Cu7Cr8SbO32 (P-1, #2) / r²SCAN+U / unit cell volume (Z = 1) 585.1 Å³
Y3Pd2Ga4 (C2/m) / r2SCAN / unit cell volume (Z = 2) 366.8 Å³
NbN (I41md, #109) / r2SCAN / unit cell volume 86.96 Å³ / number of formula units Z 4
Si3CGe2 (Cm, #8) / PBEsol / unit cell volume (24 atoms) 410.5 Å³
Ba3Ti2NbO9 (P-3m1) / r²SCAN+U / unit cell volume 197.2 Å³ / number of atoms in the cell 15
V3WIr4 (Imm2) / BEEF-vdW / unit cell volume (16 atoms) 229.2 Å³ / volume per atom 14.32 Å³
In2AlSb3 (Imm2) / PBEsol / unit cell volume (12 atoms) 392.5 Å³
Na2NiH4 (I4/mmm, #139) / r2SCAN / unit cell volume (Z = 2) 135.1 Å³ / volume per atom 9.650 Å³